Rb4I3F (space group Pm-3m) | DFT-PBEsol | electron effective mass m*: 0.37 mₑ